1. NbS4 (C2/c): r2SCAN and r2SCAN+rVV10 static dielectric constant 7
2. Ta4Ni3 (P6/mmm, no. 191): r2SCAN bulk modulus 226 GPa
3. Zr6AgIn (Pm-3, no. 200): r2SCAN density of states within about 0.4 eV of the Fermi level 0.927 states/eV per atom
4. ordered Ta0.5Nb0.5S2 (Pm, no. 6): r2SCAN+rVV10 barrier to sliding 1.53 meV/Å², barrier to sliding, at the harder gap if there are two 1.53 meV/Å²
5. Sr2BN2I (P21/m): r2SCAN bulk over shear modulus 2.43, longitudinal sound speed 3.82 km/s, transverse sound speed 1.97 km/s, mean sound speed 2.21 km/s, Debye temperature 227 K, minimum lattice thermal conductivity 0.52 W/(m K)
6. LiBa2Ge3 (Fddd, no. 70): r2SCAN mean electron effective mass 1.70 m_e
7. Ni5Ga (C2/m, no. 12): r2SCAN formation energy -0.2 eV/atom
8. MgHgZn2S4 (P3m1, no. 156): r2SCAN formation energy -0.9 eV/atom
9. Ba4CuPdO6 (C2/m, no. 12): PBEsol lowest optical phonon at the zone centre (negative if imaginary) 85.34 cm⁻¹
10. SrIn2O4 (Pnma), on the r2SCAN structure: r2SCAN0 calculated band gap 4.6 eV; vs expt.: band gap = 3.6 eV (tunnel structure)
11. Sc5SbTe4 (I4/m, no. 87): r2SCAN+rVV10 (remark: metallic, and in good metals electrons carry most of the heat) bulk over shear modulus 1.98, longitudinal sound speed 4.54 km/s, transverse sound speed 2.49 km/s, mean sound speed 2.78 km/s, Debye temperature 282 K, minimum lattice thermal conductivity 0.62 W/(m K)
12. K2NaMnO4 (Fddd, no. 70): r2SCAN+U bulk modulus 44 GPa
13. NdCoIn5 (P4/mmm, no. 123): r2SCAN shear modulus 41.3 GPa, Young's modulus 103 GPa, Poisson ratio 0.25, density 8.13 g/cm³, hydrostatic bulk modulus 69.0 GPa, universal anisotropy index 0.09
14. VIr3Al2 (P4/mmm, no. 123): r2SCAN volume 14 Å³/atom
15. C9H15ClN2O3 (P21, no. 4): r2SCAN+rVV10 elastic constant (C46) -0.5 GPa
16. CoPt5Cu6 (P-62m, no. 189): PBEsol density 14.99 g/cm³, mean distance to the nearest neighbour 2.597 Å, lattice constant a 4.619 Å, lattice constant c 8.488 Å, mean distance from Co to its 12 nearest neighbours 2.621 Å, mean distance from Pt to its 12 nearest neighbours 2.649 Å